DFT results

TiPtAl(0001) surface (P6$_3$/mmc), outermost layer PtAl, subsurface Ti by r²SCAN → E$_{vac}$ − E$_F$ 4.63 eV
Ti$_2$Cu(105) surface (I4/mmm) by r²SCAN → E$_{vac}$ − E$_F$ 3.95 eV
TaWO$_4$(100) surface (Pmn2$_1$), t$_{film}$ = 8.3 Å by HSE06 → E$_{vac}$ − E$_F$ 3.31 eV
BaLa$_3$, (11$\bar{2}$0) surface slab, thickness ~11 Å, Sr replacing the outermost Ba atoms by r²SCAN → E$_{vac}$ − E$_F$ 2.74 eV
Ag4SnP10 (R3m), (0001) surface, ending in Ag3P over 3 P by r²SCAN → E$_{vac}$ − E$_F$ 3.97 eV
TiFeRhAl (F-43m), (110) surface, ending in TiFeRhAl over TiFeRhAl by r²SCAN → E$_{vac}$ − E$_F$ 4.49 eV
Ca$_3$Pt$_4$Si$_4$(010) surface (Immm), outermost layer Ca$_3$Pt$_4$Si$_4$, subsurface Ca$_3$Pt$_4$Si$_4$ by r²SCAN → E$_{vac}$ − E$_F$ 3.88 eV
NbS(21$\bar{3}$1) surface (P$\bar{6}$m2), outermost layer S, subsurface Nb by r²SCAN → E$_{vac}$ − E$_F$ 4.64 eV
NaVSe$_2$(10$\bar{1}$4) surface (R$\bar{3}$m), outermost layer Se, subsurface NaV by r²SCAN → E$_{vac}$ − E$_F$ 4.44 eV
La4MgCo (F-43m), (110) surface, ending in La6Mg2Co2 over Mg by r²SCAN → E$_{vac}$ − E$_F$ 2.75 eV
MnCo$_2$Ga$_3$(001) surface (P4/mmm), outermost layer Ga, subsurface Co, Ga and Co by r²SCAN → E$_{vac}$ − E$_F$ 4.09 eV
Sr$_4$AgZn$_3$(100) surface (Pmm2), outermost layer Sr$_2$Zn$_2$, subsurface Sr$_2$AgZn by r²SCAN → E$_{vac}$ − E$_F$ 2.86 eV